Calculated properties

r2SCAN+D3(BJ) predicts that Zr2TiTe6 in C2/m has a unit cell volume of 532.7 Å³, a number of formula units Z of 2 and a volume per atom of 29.59 Å³.
PBEsol predicts that DyAuSn in P63mc has a volume of the unit cell of 137.7 Å³ and a number of formula units Z of 2.
PET-MAD-S 1.6 (machine-learned potential) gives AlBSb$_{2}$ in P$\bar{4}$m2 a conventional cell volume of 94.08 Å³ and a number of atoms in the cell of 4.
PET-OMAD-S+D3(BJ) (machine-learned potential) predicts that BiSbSeTe$_{2}$ in Pm has a unit cell volume (10 atoms) of 287.9 Å³.
r2SCAN+U predicts that CuV$_{5}$O$_{12}$ in C2/m has a cell volume of 370.1 Å³, a number of atoms in the cell of 36 and a volume per atom of 10.28 Å³.
r2SCAN+U gives CsCr2F5 in P-62m a unit-cell volume of 139.0 Å³ and a number of formula units Z of 1.
PBE gives Na in Im$\bar{3}$m a unit cell volume of 74.13 Å³ and a number of atoms in the cell of 2.
SCAN gives ZnTe a cell volume V (8 atoms) of 225.5 Å³ and a volume per atom of 28.19 Å³.
PBEsol gives CaB$_{2}$C$_{2}$ in I4/mcm a cell volume (Z = 4) of 209.5 Å³.
HSE06 gives Ba3MoO6 in C2/m a conventional cell volume (Z = 2) of 334.7 Å³.
PBEsol gives Cd$_{3}$Ir$_{2}$Ag in P4/mmm a unit-cell volume (6 atoms) of 100.3 Å³.
r2SCAN predicts that ordered AgGa$_{0.75}$Al$_{0.25}$ in C2/m has a unit-cell volume (16 atoms) of 270.4 Å³ and a volume per atom of 16.90 Å³.